revPBE+D3 gives spinel MnV2O4 (remark: D3 may have made this false) a magnetic moment of 1.00 μB/formula unit.
DFT (r2SCAN) gives Mg5Cu2As4 in #115 a magnetic moment of 0.00 μB/formula unit.
r²SCAN+D3 predicts that CaGa2Br4 in Cmmm has a magnetic moment of 0.00 μB/formula unit.
r²SCAN+U predicts that AgMnF3 in #31 has a magnetic moment of 0.00 μB/formula unit.
r²SCAN+rVV10 predicts that MoTe3O9 in R-3 has a magnetic moment of 0.00 μB/formula unit.
DFT-PBEsol predicts that Ni9InSn2 in #123 has a magnetic moment of 0.38 μB/formula unit.
DFT (LDA) predicts that Mn2Ga5 in #127 has a magnetic moment of 3.77 μB/formula unit.
DFT-PBEsol gives CrBiO4 in C2/c (remark: doubtful: it relaxed to a cell whose proportions differ from the given one's by over 8%; another spin order may be lower) a magnetic moment of 1.00 μB/formula unit.
r²SCAN+U predicts that Fe2CrTcO6 in P1 has a magnetic moment of 5.0 μB/formula unit.
r²SCANh gives CuRh2O4 in I41/amd a magnetic moment of 0.00 μB/formula unit.
DFT-PBEsol gives TaNbNi2Si4 in P4mm a magnetic moment of 0.41 μB/formula unit.
DFT (r2SCAN) predicts that ScAgAl3 in #65 has a magnetic moment of 0.00 μB/formula unit.
DFT (r2SCAN) predicts that CsAu2In3 in #166 has a magnetic moment of 0.00 μB/formula unit.
r²SCAN+rVV10 gives Li8Ge2TeSe7 in P21/m a magnetic moment of 0.00 μB/formula unit.
hybrid DFT (HSE06) gives KTaB2O6 in Cc a magnetic moment of 0.00 μB/formula unit.
DFT (r2SCAN) predicts that TiNi2Pt9 in #123 has a magnetic moment of 0.00 μB/formula unit.
r²SCAN+D4 predicts that MoSeS in P3m1 has a magnetic moment of 0.00 μB/formula unit.
r²SCAN+U predicts that Y3VO6 in #36 (remark: the magnetic order is undecided) has a magnetic moment of 2.0 μB/formula unit.
DFT (r2SCAN) gives Li2PdGa in F-43m a magnetic moment of 0.00 μB/formula unit.
DFT (r2SCAN) gives SrCrU2N5 in #71 a magnetic moment of 0.00 μB/formula unit.
hybrid DFT (HSE06) predicts that SrSnI4 in C2/m has a magnetic moment of 0.00 μB/formula unit.
r²SCAN+rVV10 gives Ba5Si8O21 in #15 a magnetic moment of 0.00 μB/formula unit.
hybrid DFT (HSE06) gives Cs2Te3 in #71 a magnetic moment of 0.00 μB/formula unit.
DFT-PBEsol gives Ho2ZnTiO6 in P21/m (remark: 4f moments left out) a magnetic moment of 0.00 μB/formula unit.
DFT (r2SCAN) predicts that MnFeGe in #62 has a magnetic moment of 5.4 μB/formula unit.
hybrid DFT (HSE06) predicts that Mg2GaAsN4 in #31 has a magnetic moment of 0.00 μB/formula unit.
DFT (r2SCAN) gives AgZn2F6 in #14 a magnetic moment of 0.00 μB/formula unit.
DFT-PBEsol predicts that Ag9Cu8Ga21O36 in #164 has a magnetic moment of 0.00 μB/formula unit.
DFT (r2SCAN) gives Rb3Mo2O6F3 in #8 a magnetic moment of 0.00 μB/formula unit.
DFT-PBE predicts that ReSn2S6 in #164 (remark: another spin order may be lower) has a magnetic moment of 0.96 μB/formula unit.
hybrid DFT (HSE06) predicts that chromium dibromide in #12 has a magnetic moment of 0.00 μB/formula unit.
DFT (r2SCAN) gives Ca2MnGeO6 in #14 (remark: the magnetic order is undecided) a magnetic moment of 3.0 μB/formula unit.